Simulation summary

Q: What does DFT (LDA) give for Be2Si2P3Sb (C2, monoclinic)?
A: The cell volume (16 atoms) is 284.6 Å³.

Q: What does DFT (r2SCAN) give for SrPbIn2Ge8N14 (P-4, tetragonal)?
A: The unit cell volume (26 atoms) is 331.0 Å³.

Task: estimate the MACE-MPA-0 (machine-learned potential) result for MoVP (P-62m, hexagonal).
Answer: unit cell volume 119.5 Å³ and number of atoms in the cell 9

Task: estimate the DFT (r2SCAN) result for Sc5Ga3 (Pbam, orthorhombic).
Answer: unit-cell volume 327.2 Å³, number of formula units Z 2 and volume per atom 20.45 Å³

Task: estimate the DFT (r2SCAN) result for Fe6Ga3As (P-6m2).
Answer: cell volume (Z = 1) 141.4 Å³

Q: What does r2SCAN+rVV10 give for Zr3Te (I-4, tetragonal)?
A: The unit cell volume (32 atoms) is 728.0 Å³ and the volume per atom is 22.75 Å³.

Q: What does r2SCAN+rVV10 give for Li4In4Sn (I4/mmm, tetragonal)?
A: The cell volume is 375.5 Å³ and the number of formula units Z is 2.

Task: estimate the DFT (r2SCAN) result for Hf4GeC2As (P-6m2, hexagonal).
Answer: volume of the unit cell 126.6 Å³ and number of atoms in the cell 8

Task: estimate the DFT (r2SCAN) result for LiFePdF6 (P42nm).
Answer: volume of the unit cell 213.5 Å³ and number of formula units Z 2

Q: What does hybrid DFT (HSE06) give for Cs2AgNbS4 (Fddd)?
A: The volume of the conventional unit cell is 2168 Å³ and the number of formula units Z is 8.

Q: What does r2SCANh give for BiSc24In7S48 (R3, rhombohedral)?
A: The unit cell volume (hexagonal axes, 240 atoms) is 5162 Å³ and the volume per atom is 21.51 Å³.

Task: estimate the DFT-PBEsol result for SnGeSi2O8 (P1, triclinic).
Answer: unit cell volume 198.5 Å³ and number of atoms in the cell 12

Q: What does r2SCAN+U give for Cr2SiO4 (I-42m)?
A: The conventional cell volume (Z = 2) is 165.8 Å³.

Task: estimate the DFT-PBEsol result for SrFe2Si2 (I4/mmm, tetragonal).
Answer: cell volume V (10 atoms) 162.9 Å³

Task: estimate the DFT (r2SCAN) result for CaYGa (P63/mmc, hexagonal).
Answer: conventional cell volume 156.2 Å³, number of atoms in the cell 6 and volume per atom 26.04 Å³

Q: What does DFT-PBE give for Cs2PbCdBr3Cl3 (Cmmm, orthorhombic)?
A: The cell volume is 733.0 Å³ and the number of formula units Z is 2.

Q: What does MACE-MPA-0 (machine-learned potential) give for Ti6NbMoCo4 (I4/mmm)?
A: The volume of the conventional unit cell is 343.3 Å³ and the number of formula units Z is 2.

Q: What does DFT (r2SCAN) give for MgSrCu2 (P63/mmc, hexagonal)?
A: The volume of the unit cell is 183.8 Å³ and the number of atoms in the cell is 8.

Q: What does BEEF-vdW give for AgAl7 (Cmmm, orthorhombic)?
A: The volume of the conventional unit cell (Z = 2) is 266.4 Å³ and the volume per atom is 16.65 Å³.

Task: estimate the EAM (force field) result for Co4AgNiAl2 (Cmmm, orthorhombic).
Answer: unit cell volume (16 atoms) 213.9 Å³

Q: What does DFT (r2SCAN) give for Pt4Si3Ge5 (P-43m, cubic)?
A: The volume of the conventional unit cell is 208.0 Å³ and the number of formula units Z is 1.

Q: What does HSEsol give for HgGa2Si6Se2 (R-3m, rhombohedral)?
A: The volume of the unit cell (hexagonal axes, Z = 3) is 764.6 Å³ and the volume per atom is 23.17 Å³.

Task: estimate the OFR2 result for Ru2RhAl3 (Cmmm, orthorhombic).
Answer: unit cell volume 157.7 Å³, number of atoms in the cell 12 and volume per atom 13.14 Å³

Task: estimate the r2SCAN+rVV10 result for K2CuAs (Cmcm, orthorhombic).
Answer: unit cell volume (Z = 4) 433.1 Å³